We ran DFT-r2SCAN on hexagonal Sc2GeTe [P63/mmc, No. 194] and found that its unit cell dimension a is 4.024 Å, its unit cell dimension c is 13.40 Å, its mass per unit volume is 5.129 g/cm3 and its mean NN distance is 2.803 Å. When hexagonal Fe6Al2B [P-62m, No. 189] is calculated with MACE-MPA-0 (machine-learned potential), the G_VRH is 65.41 GPa, the Hill-averaged Young's modulus is 172.3 GPa, the single-crystal elastic constant C11 is 219.8 GPa, the single-crystal elastic constant C12 is 121.0 GPa, the single-crystal elastic constant C13 is 124.2 GPa and the single-crystal elastic constant C33 is 233.7 GPa. We ran HSE06+D3 on Hf3ZrS8 [R-3m] (+1.2% uniaxial strain along [1-100]) and found that its cell volume per atom is 23.5 A^3/atom. When KCdUTe3 [P21/m] is calculated with r2SCAN+rVV10, the uranium site moment is 2.81 Bohr magnetons. We ran DFT-r2SCAN on monoclinic Ta3Nb4W4 [C2/m, No. 12] and found that its bulk elastic modulus is 229 GPa. When hexagonal Fe5B [P-6m2, No. 187] is calculated with PBEsol+DMFT at 600 K with a fixed double counting, paramagnetic, the paramagnetic DMFT band gap is 0.0 eV, the effective mass enhancement from dynamical mean-field theory is 2.82, the DMFT electronic specific heat coefficient per formula unit is 67.9 mJ/(mol K²), the largest equal-time local moment ⟨m_z²⟩^(1/2) from dynamical mean-field theory (DMFT) is 2.38 Bohr magnetons and the largest long-time local moment (z component, paramagnetic DMFT) is 1.63 Bohr magnetons. We ran r2SCAN+rVV10 on orthorhombic BiTiS3 [Pnma, No. 62] and found that its calculated width of the forbidden gap in the insulating spin sub-band is 1.34 eV. We ran DFT-r2SCAN on the (201) tetragonal Mo3Mn surface [P4/mmm, No. 123] and found that its γ_surf is 2.88 J/m2. We ran DFT-r2SCAN on the (10-11) hexagonal Ti3N surface [P6322, No. 182] and found that its workfunction is 3.18 eV. We ran r2SCAN+SOC on cubic Cr2Co21B6 [Fm-3m, No. 225] and found that its spin-only saturation magnetization μ₀M_s is 0.99 T. We ran r2SCAN+rVV10 on Cu(111) in contact with SrO-terminated cubic perovskite-structured SrTiO3(001) (remark: this method failed a lab check: a work of adhesion's change between two substrates) and found that its ideal work of separation (W_sep) is 0.89 J/m2, its Wad (capped at 2γ_metal) is 0.89 J/m2 and its θc is 121 degrees. When V3Fe5 [Cmmm] is calculated with DFT-r2SCAN, the maximum ρλ over the transport axes is 13.3 ×10⁻¹⁶ Ω m² and the spin polarization of the current is -16 %. We ran DFT-r2SCAN on orthorhombic Ba5Mg2In [Pbam, No. 55] and found that its free-carrier plasma frequency is 1.26 eV, its root-mean-square Fermi velocity is 2.25 ×10⁵ m/s, its ρλ is 74.1 ×10⁻¹⁶ Ω m², its lowest plasma frequency ωp is 0.99 eV, its largest principal plasma frequency is 1.62 eV and its best-axis ρλ is 48.8 ×10⁻¹⁶ Ω m². When monoclinic Cu2MnSnTe3S [Cm, No. 8] (temperature: 300 K) is calculated with r2SCAN+rVV10, the median mean free path of heat-carrying phonons is 93 nm, the median group velocity vg of the heat carriers is 1.8 km s⁻¹ and the τ_median of heat-conducting phonons is 47 ps. When tetragonal HfPd9Ag2 [P4/mmm, No. 123] is calculated with DFT-r2SCAN, the cell volume per atom is 15.6 A^3/atom. We ran r2SCAN with HSE06 band edges on V_Ba in trigonal BaTa2O6 [P-31m, No. 162] and found that its unpaired electron number in the q = +4 state is 0.00, its unpaired electron number in the q = +3 state is 1, its unpaired electron number in the q = +2 state is 0.00, its unpaired electron number in the q = -1 state is 1 and its unpaired electron number in the q = -2 state is 0.00. When monoclinic Y2ZnO4 [C2/m, No. 12] is calculated with r2SCAN shifted to the HSE06 gap, the n(589 nm) nearly ⊥ bc is 1.90, the index of refraction along b at a wavelength of 589 nm is 1.92 and the index of refraction at 589 nm for light polarized 8° from the c-axis is 1.94. When tetragonal LaIrIn5 [P4/mmm, No. 123] is calculated with DFT-r2SCAN, the La c-axis RMS displacement at 298 K is 0.078 Å, the root-mean-square displacement of lanthanum perpendicular to the c axis at 298 K is 0.073 Å, the Ir c-axis RMS displacement at 298 K is 0.086 Å, the root-mean-square displacement of iridium perpendicular to the c axis at 298 K is 0.074 Å, the In c-axis RMS displacement at 298 K is 0.094 Å and the root-mean-square displacement of indium perpendicular to the c axis at 298 K is 0.102 Å. When cubic Cs2NaPbF6 [Fm-3m, No. 225] is calculated with DFT-r2SCAN, the dNN(Pb–F) is 2.25 Å, the dNN(Na–F) is 2.31 Å and the dNN(Cs–F) is 3.22 Å. We ran DFT-r2SCAN on orthorhombic RbTe [Pbam, No. 55] (+2.4% strain along [100], no Poisson relaxation) and found that its electron band mass is 0.94 m₀. We ran r2SCAN+rVV10 on monoclinic Rb2MgHf2Se6 [C2/m, No. 12] and found that its ΔE_hull is 0.0 meV atom⁻¹, its atomization energy per atom is 4.58 eV/atom, its mass per unit volume is 5.40 g/cm3 and its formation energy per atom including spin-orbit coupling is -1.569 eV/atom. When orthorhombic Li2CoSiO4 [Pna21, No. 33] is calculated with r2SCAN+U and HSE06 (remark: signs depend on the cell's orientation), the d15 coefficient is 6.2 pC/N, the d24 coefficient is 5.2 pC/N, the d31 coefficient is 3.2 pC/N, the d32 coefficient is 4.1 pC/N and the d33 coefficient is -8.2 pC/N. We ran r2SCAN+U on monoclinic FeCrO4F [C2/c, No. 15] and found that its elastic constant C46 is 1.2 GPa. When B_Al in cubic MgTiIrAl [F-43m, No. 216] (at the defect's most favorable μ limit) is calculated with r2SCAN with HSE06 band edges, the defect formation enthalpy with the Fermi energy at midgap is 3.14 eV. We ran r2SCAN+rVV10 on monoclinic AuSe2O5 [C2/c, No. 15] (temperature: 300 K) and found that its a-axis phonon thermal conductivity κph is 2.1 W m-1 K-1, its LTC along the b-axis is 2.8 W m-1 K-1 and its LTC along the c-axis is 3.0 W m-1 K-1. When Br_Te in orthorhombic RuTe2 (at the defect's most favorable μ limit) is calculated with r2SCAN with HSE06 band edges, the defect formation enthalpy with the Fermi energy at midgap is 1.57 eV. We ran DFT-r2SCAN on CuInSiS4 [I-4] and found that its EFG tensor eigenvalue Vzz for Cu is 0.67 ×10²¹ V/m², its EFG asymmetry parameter η at the Cu site is 0.00, its absolute value of eQV_zz/h at the copper nucleus is 3.59 MHz, its highest nuclear quadrupole resonance frequency of copper is 1.79 MHz, its EFG tensor eigenvalue Vzz for In is 2.16 ×10²¹ V/m² and its EFG asymmetry parameter η at the In site is 0.00. When tetragonal W4C3 [I4/mmm, No. 139] is calculated with MACE-MPA-0 (machine-learned potential), the G_VRH is 143.6 GPa, the Hill-averaged Young's modulus is 380.3 GPa, the single-crystal elastic constant C11 is 719.8 GPa, the single-crystal elastic constant C12 is 189.0 GPa, the single-crystal elastic constant C13 is 194.4 GPa and the single-crystal elastic constant C33 is 652.0 GPa. When O_F in β-YF3 (Wyckoff 4c, x = 0.48, y = 0.25, z = 0.91, in the chemical potential limit that most favors the defect) is calculated with r2SCAN with HSE06 band edges, the defect formation energy of the 0 charge state for EF at the valence band edge is 1.59 eV and the defect formation energy of the -1 charge state for EF at the valence band edge is 5.78 eV. When C54 TiSi2 [Fddd, No. 70] (temperature: 600 K) is calculated with DFT-r2SCAN (remark: metallic, and in good metals electrons carry most of the heat; by r2SCAN, their part is 66 W/(m K) at 300 K; the lattice part leaves out scattering by electrons, so may be too high), the a-axis phonon thermal conductivity κph is 13 W m-1 K-1, the LTC along the b-axis is 11 W m-1 K-1 and the LTC along the c-axis is 18 W m-1 K-1. When cubic LaSc3Fe [Pm-3m, No. 221] is calculated with DFT-r2SCAN, the formation enthalpy is 0.08 eV/atom. When LiPu2Br6 [P-31m] is calculated with r2SCAN+rVV10, the plutonium site moment is 5.19 Bohr magnetons.